{"formula": "MoRuRhPt", "sg": "Pmmm", "xc": "DFT-r2SCAN", "bulk modulus [GPa]": 305}
{"formula": "orthorhombic calcium silicon nitride", "case": "vacant N site (VN), 8c site (0.2, 0.57, 0.41), most favorable growth conditions for this defect", "xc": "r2SCAN with HSE06 band edges", "remark": "further charges may be stable", "E_form at the VBM (q = +3) [eV]": -3.24, "E_form at the VBM (q = +2) [eV]": -1.81, "E_form at the VBM (q = +1) [eV]": -0.56, "E_form at the VBM (q = 0) [eV]": 2.94, "E_form at the VBM (q = -1) [eV]": 6.50}
{"formula": "Na4PbSi2Se6", "sg": "C2", "xc": "DFT-r2SCAN", "electronic part of the relative permittivity at the r²SCAN level": 5.54}
{"formula": "Tl2AgAlF6", "sg": "Fm-3m", "xc": "r2SCAN shifted to the HSE06 gap", "static index of refraction (electronic only)": 1.73, "ion-clamped dielectric constant": 3.00, "optical constant n at 589 nm": 1.76, "Abbe's number": 42, "direct optical absorption onset E_onset at 1 μm⁻¹ [eV]": 5.40, "calculated optical absorption onset relative to E_g [eV]": 0.48}
{"formula": "CaAg2SiTe4", "sg": "I-42m", "xc": "r2SCAN+SOC", "thermopower S (undoped, a direction, 900 K) [uV/K]": 221, "undoped thermopower at 900 K with ∇T along c [uV/K]": 260}
{"formula": "ilmenite-type NaNbO3", "sg": "R-3", "xc": "a thermal average over PBEsol's bands (fitted to HSE06's)", "m*_h,cond (HSE06 bands) [m_0]": 3.639}
{"formula": "GaAs", "sg": "F-43m", "case": "Ti migration by the interstitial mechanism, zinc-blende, charge +1, unpaired electrons: 3", "xc": "DFT-HSE06", "barrier to long-range migration in three dimensions [eV]": 1.59}
{"formula": "PdCoO2 (0001) [R-3m]/In2O3 (100) [Ia-3], lattice match 2", "xc": "r2SCAN+rVV10", "shortest interfacial contact distance [Å]": 2.00}
{"formula": "Ba2MgSbAs", "sg": "Cmc21", "case": "holes", "xc": "r2SCAN+SOC", "remark": "The undoped crystal's own electrons and holes change the coefficient by 10 μV/K or more up to 10¹⁸ per cm³ at 900 K, and the second set's often at heavier doping and lower temperature too. Those values hang on the gap, and on giving electrons and holes the same relaxation time. r2SCAN usually makes a gap too narrow. HSE06 gives these bands a gap of 1.24 eV", "S (600 K, doping 1e+18 cm⁻³) [uV/K]": 564, "S (600 K, doping 1e+19 cm⁻³) [uV/K]": 369, "S (600 K, doping 1e+20 cm⁻³) [uV/K]": 194, "S (600 K, doping 1e+21 cm⁻³) [uV/K]": 65}
{"formula": "BaZr2O5", "sg": "C2/m", "xc": "DFT-r2SCAN", "highest phonon frequency ω_max [cm^-1]": 812, "highest long-wavelength LO phonon frequency ω_LO [cm^-1]": 803, "phonon band center [cm^-1]": 315, "T_D derived from the average phonon frequency [K]": 604, "maximum phonon gap [cm^-1]": 0, "zero-point vibrational energy [meV per atom]": 58.5}
{"formula": "copper magnesium tin selenide", "sg": "I-4", "xc": "DFT-r2SCAN", "ΔE_f [eV atom⁻¹]": -0.6}
{"formula": "Ti2NiPdCu2In2", "sg": "P-4m2", "xc": "DFT-r2SCAN", "intensity reflection coefficient at 450 nm [%]": 41, "intensity reflection coefficient at 550 nm [%]": 43, "intensity reflection coefficient at 633 nm [%]": 41, "intensity reflection coefficient at 650 nm [%]": 42}